{"compound": "KBa2Ni2F9", "space_group": "R3m, rhombohedral", "method": "r²SCAN+U", "Ni–F nearest-neighbor distance [angstrom]": 1.95, "Ba–F nearest-neighbor distance [angstrom]": 2.65, "K–F nearest-neighbor distance [angstrom]": 2.76}